When tetragonal Nb2 Pd1 in P4/nmm is calculated with GGA-PBEsol, the cell volume (Z = 2) is 99.51 Å³ and the volume per atom is 16.58 Å³.
When rhombohedral Mn1 Si1 Te3 in R-3 is calculated with r²SCAN+rVV10, the cell volume (hexagonal axes) is 843.3 Å³, the number of formula units Z is 6 and the volume per atom is 28.11 Å³.
When orthorhombic La4 Pd1 Sn3 in Pmm2 is calculated with r²SCAN, the cell volume (Z = 1) is 247.3 Å³.
We ran r²SCAN+U on monoclinic O5 Ti2 V1 in C2/c and found that its cell volume (Z = 4) is 342.4 Å³.
We ran r²SCAN on trigonal O1 Y4 in P-3m1 and found that its cell volume (Z = 3) is 405.2 Å³.
We ran r²SCAN+D3(BJ)+SOC on MgPt2In in Cmcm and found that its cell volume (16 atoms) is 260.6 Å³.
When hexagonal Co1 Cu1 in P-6m2 is calculated with GGA-PBE, the cell volume is 91.36 Å³ and the number of formula units Z is 4.
When trigonal Hg1 Mg3 S4 in P3m1 is calculated with r²SCAN, the cell volume is 187.6 Å³ and the number of formula units Z is 1.
We ran SevenNet-l3i5 (machine-learned potential) on tetragonal Cd1 Sn4 Te5 in I4 and found that its cell volume is 644.3 Å³ and its number of formula units Z is 2.
When trigonal Co1 O6 Pd1 Sr1 in P312 is calculated with r²SCAN, the cell volume is 117.5 Å³ and the number of atoms in the cell is 9.
When Hf2Ti3Mo3N8 in Pm is calculated with PET-MAD-S 1.6 (machine-learned potential), the cell volume (16 atoms) is 165.8 Å³ and the volume per atom is 10.37 Å³.
We ran r²SCAN0 on calcite LuBO3 and found that its cell volume (hexagonal axes, Z = 6) is 335.4 Å³.